Computed values

Within the RPA on formation and cohesion (on r2SCAN's orbitals), tetragonal TiNi9Ge2 (space group P4/mmm) (remark: from hcp Ti) is found to have a RPA formation energy of -0.31 eV atom⁻¹.